1. corundum-type Co2O3: r2SCAN, averaged at 300 K direction-averaged hole mass 5.58 m_e